tetragonal YPt3As [I4mm] by DFT (r2SCAN) → free-carrier plasma energy without interband screening 3.88 eV, lowest bulk plasmon energy 14.58 eV, negative of the ratio of the real to the imaginary part of the permittivity at 633 nm 0.21, total solar absorptance of an opaque surface 45 %, visible light transmission (VLT) through a 10 nm film 28 %, hyperbolic bandwidth 0.00 eV
Sc3ZrIr4 [R-3m] by DFT (r2SCAN) → free-carrier plasma energy without interband screening 5.05 eV, lowest principal unscreened plasma frequency 5.00 eV, lowest bulk plasmon energy 12.83 eV, negative of the ratio of the real to the imaginary part of the permittivity at 633 nm 0.44, total solar absorptance of an opaque surface 42 %, visible light transmission (VLT) through a 10 nm film 40 %
orthorhombic CaMg2Zn6 [Immm] by DFT (r2SCAN) → free-carrier plasma energy without interband screening 5.77 eV, lowest principal unscreened plasma frequency 5.36 eV, lowest bulk plasmon energy 11.50 eV, negative of the ratio of the real to the imaginary part of the permittivity at 633 nm 0.84, total solar absorptance of an opaque surface 25 %, visible light transmission (VLT) through a 10 nm film 20 %
tetragonal Ni5Zn4 [I4/mmm] by DFT (r2SCAN) → free-carrier plasma energy without interband screening 3.93 eV, lowest principal unscreened plasma frequency 3.67 eV, lowest bulk plasmon energy 12.01 eV, negative of the ratio of the real to the imaginary part of the permittivity at 633 nm 0.67, total solar absorptance of an opaque surface 34 %, visible light transmission (VLT) through a 10 nm film 28 %
tetragonal FePdAu2 [P4/mmm] by DFT (r2SCAN) → free-carrier plasma energy without interband screening 6.07 eV, lowest principal unscreened plasma frequency 5.74 eV, negative of the ratio of the real to the imaginary part of the permittivity at 633 nm 0.34, total solar absorptance of an opaque surface 33 %, visible light transmission (VLT) through a 10 nm film 24 %, hyperbolic bandwidth 0.00 eV
hexagonal Sc4InGeC2 [P-6m2] by DFT (r2SCAN) → free-carrier plasma energy without interband screening 4.40 eV, lowest principal unscreened plasma frequency 0.26 eV, lowest bulk plasmon energy 12.87 eV, negative of the ratio of the real to the imaginary part of the permittivity at 633 nm 0.22, total solar absorptance of an opaque surface 47 %
tetragonal Mg4Rh3Zn [I4/mmm] by DFT (r2SCAN) → free-carrier plasma energy without interband screening 4.97 eV, lowest principal unscreened plasma frequency 4.91 eV, lowest bulk plasmon energy 14.53 eV, negative of the ratio of the real to the imaginary part of the permittivity at 633 nm 0.79, total solar absorptance of an opaque surface 34 %, visible light transmission (VLT) through a 10 nm film 33 %
orthorhombic Sr2Ag4Zn3 [Fmmm] by DFT (r2SCAN) → free-carrier plasma energy without interband screening 4.82 eV, lowest principal unscreened plasma frequency 4.59 eV, lowest bulk plasmon energy 9.04 eV, negative of the ratio of the real to the imaginary part of the permittivity at 633 nm 1.6, total solar absorptance of an opaque surface 24 %, visible light transmission (VLT) through a 10 nm film 38 %
orthorhombic CaScGa3 [Cmcm] by DFT (r2SCAN) → free-carrier plasma energy without interband screening 3.53 eV, lowest principal unscreened plasma frequency 2.24 eV, lowest bulk plasmon energy 13.86 eV, negative of the ratio of the real to the imaginary part of the permittivity at 633 nm 0.00, total solar absorptance of an opaque surface 45 %, visible light transmission (VLT) through a 10 nm film 30 %
hexagonal Sr2Pt3Zn [P63/mmc] by DFT (r2SCAN) → free-carrier plasma energy without interband screening 3.61 eV, lowest bulk plasmon energy 11.71 eV, negative of the ratio of the real to the imaginary part of the permittivity at 633 nm 0.01, total solar absorptance of an opaque surface 44 %, visible light transmission (VLT) through a 10 nm film 31 %, hyperbolic bandwidth 0.00 eV
monoclinic La6Ru2PtCl3 [C2/m] by r2SCAN+rVV10 → free-carrier plasma energy without interband screening 2.65 eV, lowest principal unscreened plasma frequency 0.81 eV, lowest bulk plasmon energy 11.05 eV, total solar absorptance of an opaque surface 58 %, visible light transmission (VLT) through a 10 nm film 39 %, hyperbolic bandwidth 0.10 eV
tetragonal Ca2Ni3AlSi4 [P-4m2] by DFT (r2SCAN) → free-carrier plasma energy without interband screening 4.97 eV, lowest principal unscreened plasma frequency 3.74 eV, lowest bulk plasmon energy 16.40 eV, negative of the ratio of the real to the imaginary part of the permittivity at 633 nm 0.29, total solar absorptance of an opaque surface 42 %, visible light transmission (VLT) through a 10 nm film 42 %